First-principles data

Formula	Symmetry	System	Method	Median mean free path of heat-carrying phonons [nm]	Median phonon group velocity (heat-carrying modes) [km/s]	Median heat-carrier lifetime [ps]
Ba3AlS4Br	Pnma	at 600 K	r2SCAN+rVV10	9.9	2.1	4.1